| Formula | Space group | Case | Theory | Remark | Result | observed |
|---|---|---|---|---|---|---|
| ZrFeAs | I4/mmm, tetragonal | - | r²SCAN with spin–orbit coupling | - | total spin magnetisation (μ₀M_spin) 0.58 T | - |
| C14H6K2O18Tb2 | P-1, triclinic | - | r²SCAN+rVV10 | 4f levels left out | convex hull distance ΔE_hull 98 meV atom⁻¹; density ρ 2.97 g cm⁻³ | - |
| Sr2ScZrAs4 | P2/m, monoclinic | - | r²SCAN+rVV10 | - | 3d-projected electron count per Sc site in the occupied bands 1.7; 4d-projected electron count per Zr site in the occupied bands 2.7; 4s-projected electron count per As site in the occupied bands 1.7; centre of gravity of the occupied As 4s states with respect to the Fermi energy -9.77 eV; 4p-projected electron count per As site in the occupied bands 4.3; centre of gravity of the occupied As 4p states with respect to the Fermi energy -1.67 eV | - |
| Ca4GeSi | R-3m, rhombohedral | at 600 K | r²SCAN | - | cubic anharmonic force as a percentage of the harmonic force at classical thermal displacements 25; percentage share of four-phonon interactions in the scattering of heat-conducting phonons 10; coherence contribution to lattice thermal conductivity in percent 12 | - |
| TiTa6C3S6 | C2/m | - | r²SCAN | - | second-order elastic constant C46 -7.7 GPa | - |
| Y2CdGe2 | P4/mbm, tetragonal | free carriers (electrons) | r²SCAN with spin–orbit coupling | The undoped crystal's own electrons and holes change the coefficient by 10 μV/K or more up to 10²¹ per cm³ at 300 K, up to 10²¹ at 600 K and up to 10²¹ at 900 K, and the second set's often at heavier doping and lower temperature too. Those values, of which some even have their sign reversed, hang on the overlap, and on giving electrons and holes the same relaxation time. r2SCAN can close a real gap. HSE06 gives these bands no gap | thermopower S with 1e+18 carriers/cm³ at 600 K 1 uV/K; thermopower S with 1e+19 carriers/cm³ at 600 K 1 uV/K; thermopower S with 1e+20 carriers/cm³ at 600 K 1 uV/K; thermopower S with 1e+21 carriers/cm³ at 600 K 4 uV/K | - |
| SrHfGe2O7 | C2, monoclinic | - | r²SCAN | - | effective hole mass 5° away from the [10−1] direction 1.4 m_0; effective hole mass 18° away from the [101] direction 4.8 m_0; hole effective mass along the b axis 10 m_0 | - |
| PdGeRuO6 | P42nm, tetragonal | - | r²SCAN | - | magnetic moment per atom 0.00 Bohr magnetons per atom | - |
| CaTiTeO6 | P312, trigonal | Cr at the Ti position | r²SCAN with HSE06 band edges | - | E_ZPL (hole capture, initial charge -1) 2.73 eV; relaxation energy for hole capture in charge state -1 1.01 eV; average phonon energy ⟨ħω⟩ for hole trapping at a defect of charge -1 66 meV; lower bound on the Huang–Rhys factor S for hole capture in charge state -1 15.3; crossing-point barrier for nonradiative multiphonon hole capture by the center in charge state -1 0.72 eV; luminescence peak if a centre of charge -1 captures a hole radiatively 1.71 eV | - |
| TiTa4Mo | C2/m | +1.5% uniaxial strain along [100], other dimensions held | PET-OMat-S (machine-learned potential) | - | softest optical mode frequency at q = 0 (negative if unstable) 94.51 1/cm | - |
| YNi2Zn10 | Fmmm, orthorhombic | - | r²SCAN | - | color coordinate L* 82; colour parameter a* 1; yellowness (b*) 3; CIELAB chroma C* 3 | - |
| Hf6O | P-31m, trigonal | - | r²SCAN | - | real part of the dielectric function at 633 nm 7.1; imaginary relative permittivity (2nk) at 633 nm 21 | - |
| Li4CrVO6 | C2, monoclinic | - | r²SCAN+U | - | DOS effective mass md* of the conduction band 9.3 m_0; Nc at 300 K 7.2e+20 cm⁻³; E(next same-spin CB) − E(lowest CB) 0.03 eV; ΔE from CBM to opposite-spin CBM 0.11 eV; effective mass (holes) 7.6 m_0; effective hole mass for density of states calculations 6.7 m_0 | - |
| Ti2PBi | P63/mmc, hexagonal | (11-20)-oriented surface, 7.3 Å film | PBEsol | - | surface energy σ 1.59 J/m^2 | - |
| TiCo2Pd | P4/mmm, tetragonal | - | r²SCAN | - | reflectivity at 450 nm 67 %; reflectivity at 550 nm 65 %; reflectivity at 633 nm 61 %; reflectivity at 650 nm 61 % | - |
| amorphous 77.3SnO2·14.7In2O3·8Ga2O3 | - | - | r²SCAN+rVV10 | a learned potential made the glass | amorphous limit of thermal conductivity (Cahill–Pohl) at 300 K 0.96 W/(m K); Cahill–Pohl κ_min in the high-temperature limit 1.1 W/(m K); longitudinal sound velocity vl 5.25 km s⁻¹; shear wave velocity 2.71 km s⁻¹ | - |
| oldhamite (calcium sulphide) | - | - | r²SCAN | - | shear modulus G 43.3 GPa; E 105 GPa; lateral contraction ratio ν 0.21; density ρ 2.59 g cm⁻³; bulk modulus B 61.5 GPa; universal anisotropy index A^U 0.24 | density = 2.602 g/cm³ (oldhamite, at STP), bulk modulus = 56.7 GPa (oldhamite, XRD under pressure) |
| film of TiW(110) [Fd-3m] [bcc (110)] on Zr5Te4(100) [I4/m] | - | - | r²SCAN+rVV10 | - | work of separation W_sep 1.74 J/m^2; d_min (film–substrate) 2.62 Å; work function difference (film minus the substrate) 1.17 eV | - |
| Co58Nb18Si17Al7 metallic glass | - | - | r²SCAN | a learned potential made the glass; some cells are partly ordered | density ρ 7.75 g cm⁻³ | - |
| Mg4Au5Bi | P4/mmm | - | r²SCAN | - | shear modulus G 21.2 GPa; E 58.9 GPa; lateral contraction ratio ν 0.39; density ρ 11.4 g cm⁻³; bulk modulus B 86.2 GPa; universal anisotropy index A^U 0.87 | - |
| BaAl2Se4 | Cccm, orthorhombic | free carriers (electrons) | r²SCAN with spin–orbit coupling | - | (S²σ/τ)_max at T = 300 K 4.7 ×10¹⁰ W/(m K² s) | - |
| Zn2VO4 | Imma, orthorhombic | - | r²SCAN+U | - | zz component of the V electric-field-gradient tensor in its principal axis system 4.84 ×10²¹ V/m²; asymmetry parameter η of the V EFG tensor 0.78; V quadrupolar coupling constant CQ (absolute value) 6.08 MHz; highest-frequency V NQR line 1.22 MHz | - |
| Nb4Mn5Al | P4/mmm, tetragonal | - | r²SCAN | - | color coordinate L* 81; colour parameter a* 0.00; yellowness (b*) 0.00; CIELAB chroma C* 1 | - |
| SrLa2O4 | Fd-3m, cubic | at 300 K | r²SCAN | - | frequency at 50% cumulative lattice thermal conductivity for 100 nm grains 61 1/cm; frequency at 90% cumulative lattice thermal conductivity for 100 nm grains 141 1/cm | - |